Simulation summary

When beta-NaFeO2 is calculated with r2SCAN+U, the energy above the hull (EAH) is 0.0 meV atom⁻¹ and the density is 3.39 g/cm3. Experimentally, it has a density of 3.36 g/cm³ (β, orthorhombic, calculated from X-ray cell). When KNaAuSb in Amm2 is calculated with r2SCAN+rVV10, the energy above the hull (EAH) is 37 meV atom⁻¹, the cohesion energy is 2.67 eV atom⁻¹, the density is 5.39 g/cm3 and the heat of formation with spin-orbit effects included is -0.503 eV atom⁻¹.